First-principles data

ZnMnF4 (space group I41md) was studied in r2SCAN+U+rVV10, where its unit cell volume equals 293.0 Å³ and its number of formula units Z equals 4.
Within DFT (LDA), L21 MnFe2Si is found to have a unit cell volume of 163.6 Å³ and a number of formula units Z of 4.
Within DFT (r2SCAN), Pb2HoSbO6 (space group P21/c) is found to have a unit cell volume (20 atoms) of 285.8 Å³.
Within DFT (r2SCAN), Bi2TeO6 (space group P42/mnm, tetragonal) is found to have a unit cell volume (Z = 2) of 267.1 Å³.
Within DFT-PBEsol, Al2B2N3Sb (space group P3m1, trigonal) is found to have a unit cell volume (8 atoms) of 88.66 Å³.
Ni2PdSn4 (space group C2/m, monoclinic) was studied in DFT-PBEsol, where its unit cell volume (14 atoms) equals 262.9 Å³ and its volume per atom equals 18.78 Å³.
Within DFT (r2SCAN), LiZnF3 (space group Pnma, orthorhombic) is found to have a unit cell volume of 203.2 Å³ and a number of atoms in the cell of 20.
Mg3Co4Si4 (space group I-43m, cubic) was studied in MS2, where its unit cell volume (22 atoms) equals 318.7 Å³.
Within DFT-PBEsol, Ti4MoC4 (space group I4/m, tetragonal) is found to have a unit cell volume of 196.2 Å³ and a number of atoms in the cell of 18.
Pt4Si (space group I4/mmm) was studied in DFT (r2SCAN), where its unit cell volume equals 307.8 Å³ and its number of atoms in the cell equals 20.
MgHgIn4Se8 (space group P-4) was studied in r2SCAN+rVV10, where its unit cell volume equals 397.0 Å³ and its number of formula units Z equals 1.
Y8C3O (space group R-3m, rhombohedral) was studied in optB86b-vdW, where its unit cell volume (hexagonal axes, 36 atoms) equals 779.8 Å³.
Within r2SCAN+rVV10, Rb4La3CeS8 (space group R-3m, rhombohedral) is found to have a unit cell volume (hexagonal axes) of 1449 Å³ and a number of atoms in the cell of 48.
Pb3SnTeSSe2 (space group C2/m) was studied in DFT-PBEsol, where its unit cell volume equals 907.5 Å³ and its number of atoms in the cell equals 32.
Within DFT (r2SCAN), IrGaSn (space group R-3m, rhombohedral) is found to have a unit cell volume (hexagonal axes, 18 atoms) of 347.4 Å³ and a volume per atom of 19.30 Å³.
Within PET-OMat-S (machine-learned potential), Ru4GeSi (space group P-6, hexagonal) is found to have a unit cell volume of 254.4 Å³ and a number of formula units Z of 3.
LaCd4 (space group Fmmm, orthorhombic) was studied in DFT-PBEsol, where its unit cell volume equals 493.0 Å³ and its number of atoms in the cell equals 20.
Within DFT (r2SCAN), Y4Ni2Ru2Ga (space group Cm, monoclinic) is found to have a unit cell volume (Z = 2) of 359.9 Å³.
Within optB86b-vdW, Sr4Sb4I3 (space group I4/mmm, tetragonal) is found to have a unit cell volume (22 atoms) of 757.5 Å³.
Within r2SCAN+U, Ni2MnTeO6 (space group R3, rhombohedral) is found to have a unit cell volume (hexagonal axes) of 323.7 Å³ and a number of atoms in the cell of 30.
MgCdIn2 (space group C2/m) was studied in DFT (r2SCAN), where its unit cell volume (16 atoms) equals 373.0 Å³ and its volume per atom equals 23.31 Å³.
Within GFN1-xTB (tight binding), Si2C3 (space group Imma, orthorhombic) is found to have a unit cell volume (Z = 4) of 226.5 Å³ and a volume per atom of 11.32 Å³.
Y4NiAg (space group F-43m, cubic) was studied in DFT (r2SCAN), where its unit cell volume (Z = 16) equals 2400 Å³.
MoSi2-type OsAl2 was studied in revPBE, where its unit cell volume (Z = 2) equals 85.50 Å³.
EuIr2Si2 (space group I4/mmm, tetragonal) was studied in DFT (r2SCAN), where its unit cell volume (Z = 2) equals 170.9 Å³.
Within r2SCAN+D3(BJ)-ATM, LaAg2InO4 (space group P-3m1, trigonal) is found to have a unit cell volume (Z = 1) of 136.6 Å³ and a volume per atom of 17.07 Å³.
Within DFT (r2SCAN), La4RhAg3 (space group P4/mmm) is found to have a unit cell volume (8 atoms) of 211.3 Å³.
ZrSSe (space group P2/m, monoclinic) was studied in HSE06+D3, where its unit cell volume equals 147.8 Å³ and its number of formula units Z equals 2.
Within DFT (r2SCAN), Sc2CoCuSn2 (space group P-4m2, tetragonal) is found to have a unit cell volume (Z = 1) of 119.8 Å³ and a volume per atom of 19.97 Å³.
Within BEEF-vdW, In2CoNiSb2 (space group R3m, rhombohedral) is found to have a unit cell volume (hexagonal axes, 18 atoms) of 372.3 Å³.
BaMnF4 (space group Cmc21, orthorhombic) was studied in revPBE, where its unit cell volume equals 416.6 Å³, its number of atoms in the cell equals 24 and its volume per atom equals 17.36 Å³.
Within DFT (r2SCAN), LaMnSi (space group P4/nmm) is found to have a unit cell volume of 133.1 Å³, a number of formula units Z of 2 and a volume per atom of 22.19 Å³.